{"compound": "Ba2PdScO6", "space_group": "Fm-3m, #225", "method": "r2SCAN", "absorptive part of the interband relative permittivity at 3 eV": 3.9, "absorptive part of the interband relative permittivity at 5 eV": 7.7}
{"compound": "kesterite-type Ag2ZnGeS4", "method": "r2SCAN + spin-orbit coupling", "intrinsic a-axis thermopower at 900 K [μV K⁻¹]": -594, "Seebeck coefficient S_c of the undoped material at 900 K [μV K⁻¹]": -657}
{"compound": "TiRu4Zn2Ge", "space_group": "P4/mmm, #123", "method": "PBEsol+SOC", "near-Fermi-level density of states (DOS, window half-width ≈ 0.2 eV) [states/eV per atom]": 0.945}
{"compound": "ScHf2Co3", "space_group": "P-3m1, #164", "method": "r2SCAN", "electric field gradient V_zz at Sc [×10²¹ V/m²]": 0.08, "EFG asymmetry (Sc)": 0.00, "magnitude of C_Q(Sc) [MHz]": 0.405, "highest ν_NQR(Sc) [MHz]": 0.087}
{"compound": "HfTi2O6", "space_group": "Pbcn", "method": "r2SCAN", "magnetic moment [μB/atom]": 0.0}
{"compound": "C17H18O4S", "space_group": "P21, #4", "method": "r2SCAN+rVV10", "S 3p orbital occupancy per atom": 1.4, "normalized first moment of the occupied S 3p projected density of states about the VBM [eV]": -7.16}
{"compound": "SrMgZn", "space_group": "P21/c, #14", "method": "r2SCAN", "atomic volume [Å^3/atom]": 28}
{"compound": "RbCl2(100)", "space_group": "I4/mmm, #139", "system": "4.5 Å thin film", "method": "PBEsol", "E_vac − E_VBM [eV]": 6.3}
{"compound": "Fr3CuCl5", "space_group": "I4/mcm, #140", "method": "r2SCAN+rVV10", "electric field gradient V_zz at Cu [×10²¹ V/m²]": -19.2, "EFG asymmetry (Cu)": 0.00, "magnitude of C_Q(Cu) [MHz]": 102, "highest ν_NQR(Cu) [MHz]": 51.1}
{"compound": "Al5O3N3", "space_group": "Pmm2", "method": "r2SCAN", "energy offset between the first and second valence bands [eV]": 0.51}
{"compound": "TiIr4Al3", "space_group": "I4/mmm, #139", "method": "r2SCAN", "R(450 nm) [%]": 48, "R(550 nm) [%]": 49, "R(633 nm) [%]": 50, "R(650 nm) [%]": 50}
{"compound": "YCo3Sn2", "space_group": "P6/mmm, #191", "method": "r2SCAN", "stiffness matrix element C11 [GPa]": 185, "stiffness matrix element C12 [GPa]": 64.1, "stiffness matrix element C13 [GPa]": 69.4, "stiffness matrix element C33 [GPa]": 257, "stiffness matrix element C44 [GPa]": 75.0}
{"compound": "Ama2 Sr2SnS4 (010)/P63mc CdS (11-20) interface", "method": "r2SCAN+rVV10 with HSE06 band edges", "E_v(Sr2SnS4) - E_v(CdS) [eV]": -0.188, "E_c(Sr2SnS4) - E_c(CdS) [eV]": 1.21}
{"compound": "Ti2MnCo3", "space_group": "P-3m1, #164", "method": "r2SCAN", "magnetic moment at the Mn site [μB]": 3.45}
{"compound": "IrSn2", "space_group": "Fm-3m, #225", "method": "r2SCAN", "near-Fermi-level density of states (DOS, window half-width ≈ 0.4 eV) [states/eV per atom]": 0.407}
{"compound": "strontium nitride iodide", "space_group": "R-3m, #166", "system": "p-type carriers", "method": "HSE06 + spin-orbit coupling", "remark": "The holes are so heavy that they may hop rather than move in bands, which the calculation assumes", "peak thermoelectric power factor per relaxation time at 300 K [×10¹⁰ W/(m K² s)]": 17, "peak thermoelectric power factor per relaxation time at 600 K [×10¹⁰ W/(m K² s)]": 22, "peak thermoelectric power factor per relaxation time at 900 K [×10¹⁰ W/(m K² s)]": 25}
{"compound": "Mn4AuGaC2", "space_group": "P-6m2, #187", "method": "r2SCAN", "magnitude of the C spin magnetic moment with spin-orbit coupling [μB]": 0.29}
{"compound": "TiHf2NbC4", "space_group": "Pmm2, #25", "system": "fixed TiTa2NbC4 cell", "method": "r2SCAN", "electron-phonon coupling parameter": 0.397, "mean free path of electrons at 300 K [nm]": 9.914}
{"compound": "Ag4SeF2", "space_group": "Fdd2, #43", "method": "r2SCAN", "lightness (L*)": 54, "color coordinate a*": 7, "CIE 1976 b* coordinate": 4, "C*_ab": 8}
{"compound": "Al6P3SbAs2", "space_group": "Cm, #8", "method": "r2SCAN", "lowest ω_opt(Γ) (< 0 if imaginary) [cm^-1]": 65.63}
{"compound": "Cs3AuI2", "space_group": "I4/mmm, #139", "method": "mBEEF", "E_form [eV atom⁻¹]": -1.4}
{"compound": "lanthanum aluminium oxide", "space_group": "Cmcm, #63", "method": "r2SCAN", "density-of-states mass of conduction electrons [m_0]": 0.52, "effective density of states at the conduction band edge at 300 K [cm⁻³]": 9.4e+18, "splitting between the lowest and second-lowest conduction bands [eV]": 0.55, "hole effective mass m_p* [m_0]": 3.9, "m_h* (DOS) [m_0]": 5.9, "effective DOS N_v (T = 300 K) [cm⁻³]": 3.6e+20}
{"compound": "LiMgBS3", "space_group": "Cc, #9", "method": "HSEsol", "low-frequency dielectric constant": 7}
{"compound": "LiBeN", "space_group": "P21/c, #14", "system": "Be_Li, defect formation energy minimized over growth conditions", "method": "r2SCAN with HSE06 band edges", "remark": "further charges may be stable", "E_form (E_F at midgap) [eV]": 0.19}